We ran DFT-r2SCAN on RhPt intermetallic [C2/m, No. 12] and found that its Rh 4d electron count per atom (filled states) is 8.2, its occupied Rh 4d band centre relative to EF is -2.93 eV, its Pt 5d electron count per atom (filled states) is 8.9 and its occupied Pt 5d band centre relative to EF is -3.81 eV.
We ran DFT-r2SCAN on the calcium gadolinium oxide CaGd2O4 [Pnma, No. 62] and found that its Gd 5d electron count per atom (filled states) is 1.3, its occupied Gd 5d band center relative to the valence band maximum is -2.20 eV, its Gd 4f electron count per atom (filled states) is 7.1, its occupied Gd 4f band center relative to the valence band maximum is -1.99 eV, its O 2p electron count per atom (filled states) is 5.0 and its occupied O 2p band center relative to the valence band maximum is -1.60 eV.
We ran r²SCAN+rVV10 on C5H8BrCuF2NO2 [P21/m] and found that its C 2p electron count per atom (filled states) is 2.8, its occupied C 2p band center relative to the valence band maximum is -5.09 eV, its O 2p electron count per atom (filled states) is 5.1, its occupied O 2p band center relative to the valence band maximum is -4.28 eV, its Br 4p electron count per atom (filled states) is 5.0 and its occupied Br 4p band center relative to the valence band maximum is -2.24 eV.
We ran DFT-r2SCAN on La3Cu4In7 intermetallic [C2/m, No. 12] and found that its La 5d electron count per atom (filled states) is 2.2, its occupied La 5d band centre relative to EF is -2.09 eV, its La 4f electron count per atom (filled states) is 0.1, its occupied La 4f band centre relative to EF is -1.50 eV, its Cu 3d electron count per atom (filled states) is 9.7 and its occupied Cu 3d band centre relative to EF is -3.06 eV.
When orthorhombic LaYO3 is calculated with DFT-r2SCAN, the O 2p electron count per atom (filled states) is 4.9 and the occupied O 2p band center relative to the valence band maximum is -1.24 eV.
We ran DFT-r2SCAN on Ca2MgPN [P4/mmm] and found that its P 3p electron count per atom (filled states) is 4.9, its occupied P 3p band center relative to the valence band maximum is -1.85 eV, its N 2p electron count per atom (filled states) is 5.0 and its occupied N 2p band center relative to the valence band maximum is -2.41 eV.
We ran DFT-r2SCAN on Mg3NiPd2In3 [P-62m] and found that its In 5p electron count per atom (filled states) is 2.6 and its occupied In 5p band centre relative to EF is -3.13 eV.
When the yttrium copper gold oxide Y2CuAuO4 [P-6m2, No. 187] is calculated with DFT-r2SCAN, the Y 4d electron count per atom (filled states) is 1.2, the occupied Y 4d band center relative to the valence band maximum is -3.80 eV, the Cu 3d electron count per atom (filled states) is 9.6, the occupied Cu 3d band center relative to the valence band maximum is -0.99 eV, the Au 5d electron count per atom (filled states) is 9.5 and the occupied Au 5d band center relative to the valence band maximum is -2.50 eV.
We ran DFT-r2SCAN on Ni2IrPd intermetallic [P4/mmm, No. 123] and found that its Ni 3d electron count per atom (filled states) is 8.7, its occupied Ni 3d band centre relative to EF is -2.17 eV, its Ir 5d electron count per atom (filled states) is 8.0, its occupied Ir 5d band centre relative to EF is -3.73 eV, its Pd 4d electron count per atom (filled states) is 9.3 and its occupied Pd 4d band centre relative to EF is -3.23 eV.
When Hf2Al3Ge2 [C2/m] is calculated with DFT-r2SCAN, the Ge 4p electron count per atom (filled states) is 2.8 and the occupied Ge 4p band centre relative to EF is -3.39 eV.
When the zirconium nickel selenide Zr6NiSe2 [P-62m, No. 189] is calculated with DFT-r2SCAN, the Zr 4d electron count per atom (filled states) is 3.2, the occupied Zr 4d band centre relative to EF is -1.90 eV, the Ni 3d electron count per atom (filled states) is 8.7, the occupied Ni 3d band centre relative to EF is -2.69 eV, the Se 4p electron count per atom (filled states) is 4.4 and the occupied Se 4p band centre relative to EF is -5.64 eV.
When Sr5Ir2Zn5 [C2/m] is calculated with DFT-r2SCAN, the Ir 5d electron count per atom (filled states) is 8.8, the occupied Ir 5d band centre relative to EF is -2.02 eV, the Zn 3d electron count per atom (filled states) is 10 and the occupied Zn 3d band centre relative to EF is -7.31 eV.
We ran DFT-r2SCAN on the strontium platinum phosphide Sr2PtP2 [C2/m, No. 12] and found that its Pt 5d electron count per atom (filled states) is 9.1, its occupied Pt 5d band centre relative to EF is -3.66 eV, its P 3p electron count per atom (filled states) is 4.3 and its occupied P 3p band centre relative to EF is -2.83 eV.
When La3AgIn12 [P4/mmm] is calculated with DFT-r2SCAN, the La 5d electron count per atom (filled states) is 2.5, the occupied La 5d band centre relative to EF is -2.08 eV, the La 4f electron count per atom (filled states) is 0.1, the occupied La 4f band centre relative to EF is -1.14 eV, the Ag 4d electron count per atom (filled states) is 9.8 and the occupied Ag 4d band centre relative to EF is -5.05 eV.
When C22H32MnN12O10 [P-1, No. 2] is calculated with r²SCAN+rVV10, the N 2p electron count per atom (filled states) is 3.1, the occupied N 2p band center relative to the valence band maximum is -5.52 eV, the H 1s electron count per atom (filled states) is 0.5 and the occupied H 1s band center relative to the valence band maximum is -7.39 eV.
When C15H12Cl2O2 [P-1, No. 2] is calculated with r²SCAN+rVV10, the Cl 3p electron count per atom (filled states) is 5.1 and the occupied Cl 3p band center relative to the valence band maximum is -3.03 eV.
When LaAuAl5 [P4/mmm] is calculated with DFT-r2SCAN, the Al 3p electron count per atom (filled states) is 2.0 and the occupied Al 3p band centre relative to EF is -3.67 eV.
We ran DFT-r2SCAN on SrCu2Zn2 intermetallic [C2/c, No. 15] and found that its Cu 3d electron count per atom (filled states) is 9.8, its occupied Cu 3d band centre relative to EF is -3.21 eV, its Zn 3d electron count per atom (filled states) is 10 and its occupied Zn 3d band centre relative to EF is -7.35 eV.
When FeCo7Rh2 intermetallic [P-1, No. 2] is calculated with DFT-r2SCAN, the Fe 3d electron count per atom (filled states) is 6.6, the occupied Fe 3d band centre relative to EF is -3.15 eV, the Co 3d electron count per atom (filled states) is 7.7, the occupied Co 3d band centre relative to EF is -2.86 eV, the Rh 4d electron count per atom (filled states) is 8.4 and the occupied Rh 4d band centre relative to EF is -3.32 eV.
We ran DFT-r2SCAN on the lanthanum iridium aluminum germanide La3IrAl3Ge2 [P-62m, No. 189] and found that its Al 3p electron count per atom (filled states) is 2.0, its occupied Al 3p band centre relative to EF is -3.18 eV, its Ge 4s electron count per atom (filled states) is 1.3, its occupied Ge 4s band centre relative to EF is -8.45 eV, its Ge 4p electron count per atom (filled states) is 2.8 and its occupied Ge 4p band centre relative to EF is -2.28 eV.
When C11H8O3 [C2/c, No. 15] is calculated with r²SCAN+rVV10, the C 2p electron count per atom (filled states) is 2.7, the occupied C 2p band center relative to the valence band maximum is -5.09 eV, the H 1s electron count per atom (filled states) is 0.7, the occupied H 1s band center relative to the valence band maximum is -5.91 eV, the O 2p electron count per atom (filled states) is 4.5 and the occupied O 2p band center relative to the valence band maximum is -4.75 eV.
We ran r²SCAN+rVV10 on Y3SiTe2 [C2/c, No. 15] and found that its Te 5p electron count per atom (filled states) is 4.5 and its occupied Te 5p band centre relative to EF is -4.18 eV.
We ran r²SCAN+U on the strontium uranium zirconium oxide Sr2UZrO6 [P21/c, No. 14] and found that its O 2p electron count per atom (filled states) is 5.0 and its occupied O 2p band center relative to the valence band maximum is -4.33 eV.
When Sc3RuAl3Sn2 intermetallic [P-62m, No. 189] is calculated with DFT-r2SCAN, the Sc 3d electron count per atom (filled states) is 1.8, the occupied Sc 3d band centre relative to EF is -1.94 eV, the Ru 4d electron count per atom (filled states) is 7.6, the occupied Ru 4d band centre relative to EF is -2.16 eV, the Al 3p electron count per atom (filled states) is 2.3 and the occupied Al 3p band centre relative to EF is -3.41 eV.
We ran DFT-r2SCAN on the praseodymium magnesium platinum oxide Pr2MgPtO6 [P21/c, No. 14] and found that its Pr 5d electron count per atom (filled states) is 1.2, its occupied Pr 5d band center relative to the valence band maximum is -3.45 eV, its Pt 5d electron count per atom (filled states) is 7.6, its occupied Pt 5d band center relative to the valence band maximum is -3.76 eV, its O 2p electron count per atom (filled states) is 5.0 and its occupied O 2p band center relative to the valence band maximum is -3.04 eV.
When Ca4SiBr4 [C2/m, No. 12] is calculated with r²SCAN+rVV10, the Si 3p electron count per atom (filled states) is 4.6, the occupied Si 3p band center relative to the valence band maximum is -1.07 eV, the Br 4p electron count per atom (filled states) is 5.7 and the occupied Br 4p band center relative to the valence band maximum is -5.48 eV.
When NbRuPdPt intermetallic [Pmmm, No. 47] is calculated with DFT-r2SCAN, the Nb 4d electron count per atom (filled states) is 4.0, the occupied Nb 4d band centre relative to EF is -3.37 eV, the Ru 4d electron count per atom (filled states) is 7.3, the occupied Ru 4d band centre relative to EF is -2.50 eV, the Pd 4d electron count per atom (filled states) is 9.1 and the occupied Pd 4d band centre relative to EF is -3.86 eV.
When Sc3AgIn2 intermetallic [P4/mmm, No. 123] is calculated with DFT-r2SCAN, the In 5p electron count per atom (filled states) is 2.5 and the occupied In 5p band centre relative to EF is -2.53 eV.
When the palladium zirconium sulfide PdZr2S4 [Fd-3m, No. 227] is calculated with DFT-r2SCAN, the Pd 4d electron count per atom (filled states) is 9.2, the occupied Pd 4d band centre relative to EF is -1.99 eV, the Zr 4d electron count per atom (filled states) is 2.7, the S 3p electron count per atom (filled states) is 4.6 and the occupied S 3p band centre relative to EF is -4.08 eV.
When the lanthanum gallium germanide La4Ga3Ge [Pmm2, No. 25] is calculated with DFT-r2SCAN, the La 5d electron count per atom (filled states) is 2.1, the occupied La 5d band centre relative to EF is -1.47 eV, the La 4f electron count per atom (filled states) is 0.1, the occupied La 4f band centre relative to EF is -1.08 eV, the Ga 4s electron count per atom (filled states) is 1.1 and the occupied Ga 4s band centre relative to EF is -5.80 eV.
When BiCdO2I [P21/m, No. 11] is calculated with r²SCAN+rVV10, the O 2p electron count per atom (filled states) is 5.1, the occupied O 2p band center relative to the valence band maximum is -2.72 eV, the I 5p electron count per atom (filled states) is 5.5 and the occupied I 5p band center relative to the valence band maximum is -1.57 eV.
We ran r²SCAN+rVV10 on Hg3NbF6 [P-31m] and found that its Hg 5d electron count per atom (filled states) is 10, its occupied Hg 5d band centre relative to EF is -7.08 eV, its Nb 4d electron count per atom (filled states) is 2.2, its occupied Nb 4d band centre relative to EF is -6.83 eV, its F 2p electron count per atom (filled states) is 5.5 and its occupied F 2p band centre relative to EF is -5.26 eV.